Computed values

Os4Rh5 in I4/mmm, in the unit cell of Os4Pt5 by r2SCAN => D(E) averaged from about 0.2 eV below to about 0.2 eV above E_F 0.850 states/eV per atom, Voigt–Reuss–Hill shear modulus 160.9 GPa, E_Hill 393.7 GPa, elastic constant C11 444.7 GPa, elastic constant C12 103.3 GPa, elastic constant C13 154.5 GPa
BaGa6Ru in P4/mmm by SG4 => D(E) averaged from about 0.2 eV below to about 0.2 eV above E_F 0.433 states/eV per atom
CNTaV3 in Imm2 by PBEsol => D(E) averaged from about 0.2 eV below to about 0.2 eV above E_F 0.780 states/eV per atom, Voigt–Reuss–Hill shear modulus 107.6 GPa, E_Hill 279.0 GPa, isotropically averaged Drude plasma energy 3.470 eV, ρ × λ (directional average) 11.76 10⁻¹⁶ Ω m², Poisson's ratio from the Hill-averaged bulk and shear moduli 0.297
CuLa2Zn in R3m by HSE06+D3(BJ) (remark: doubtful: it relaxed to a cell whose proportions differ from the given one's by over 8%) => D(E) averaged from about 0.2 eV below to about 0.2 eV above E_F 0.754 states/eV per atom, mean Fermi speed 3.756 10⁵ m/s
Cr6IrRh in Pm-3, biaxial ε_∥ = -1%, (001) plane by r2SCAN => D(E) averaged from about 0.2 eV below to about 0.2 eV above E_F 1.403 states/eV per atom, mean in-plane stress σ_∥ (positive = tensile) -5.451 GPa
IrPtScZn in F-43m by r2SCAN => D(E) averaged from about 0.2 eV below to about 0.2 eV above E_F 0.298 states/eV per atom, mean Fermi speed 4.417 10⁵ m/s, isotropically averaged Drude plasma energy 3.804 eV, ρ × λ (directional average) 23.30 10⁻¹⁶ Ω m²
SnU in R-3m, +1.6% [0001] uniaxial strain by PBEsol => D(E) averaged from about 0.2 eV below to about 0.2 eV above E_F 2.174 states/eV per atom, mean Fermi speed 2.385 10⁵ m/s, DOS spin polarization near E_F 55.09 %, maximum local spin moment 1.774 μ_B, strain energy 3.304 meV/atom, uniaxial stress (tension positive) 2.923 GPa
PtRuTi4 in P4/mmm by PBEsol => D(E) averaged from about 0.2 eV below to about 0.2 eV above E_F 0.631 states/eV per atom
Ta2O3 in C2/c by WC => D(E) averaged from about 0.2 eV below to about 0.2 eV above E_F 0.220 states/eV per atom
Co3NiRh2 in C2/m, +1% [001] uniaxial strain by r2SCAN => D(E) averaged from about 0.2 eV below to about 0.2 eV above E_F 0.851 states/eV per atom, DOS spin polarization near E_F -58.38 %, maximum local spin moment 2.090 μ_B, strain energy 0.630 meV/atom, uniaxial stress (tension positive) 1.785 GPa
Y4SnSbS2 in P2/m, -1.6% biaxial strain in the (010) plane by optPBE-vdW => D(E) averaged from about 0.2 eV below to about 0.2 eV above E_F 0.317 states/eV per atom
Au5In in P-62m by WC => D(E) averaged from about 0.2 eV below to about 0.2 eV above E_F 0.294 states/eV per atom
TeTi3 in Pm-3n by PBEsol => D(E) averaged from about 0.2 eV below to about 0.2 eV above E_F 1.487 states/eV per atom
Ni2SnAs in Pmmn, (001) surface, 19.5 Å film by r²SCAN+rVV10 => D(E) averaged from about 0.2 eV below to about 0.2 eV above E_F 0.558 states/eV per atom
CGe4Sn in P3m1 by SCAN => D(E) averaged from about 0.2 eV below to about 0.2 eV above E_F 0.144 states/eV per atom
BaLaCu2Ge2 in P-3m1 by OFR2 => D(E) averaged from about 0.2 eV below to about 0.2 eV above E_F 0.501 states/eV per atom